[QSGW with the vertex] LiTaO2 (P63/mmc): Eg (QSGW with vertex corrections) = 2.97 eV, smallest direct gap in vertex-corrected quasiparticle self-consistent GW = 2.97 eV